tetragonal Ag4HfTe4 (I-42m, no. 121) | r2SCAN+SOC | valence spin splitting: 160 meV | valence spin splitting coefficient α: 1.1 eV Å | conduction spin splitting: 43 meV
tetragonal LiSrN (P4_2/mmc, no. 131), CB electrons | r2SCAN+SOC (remark: The undoped crystal's own electrons and holes change the coefficient by 10 μV/K or more up to 10¹⁸ per cm³ at 900 K, and the second set's often at heavier doping and lower temperature too. Those values hang on the gap, and on giving electrons and holes the same relaxation time. r2SCAN usually makes a gap too narrow. HSE06 gives these bands a gap of 1.14 eV) | Seebeck coefficient at 600 K (doping 1e+18 per cm³): -417 μV/K | Seebeck coefficient at 600 K (doping 1e+19 per cm³): -229 μV/K | Seebeck coefficient at 600 K (doping 1e+20 per cm³): -81 μV/K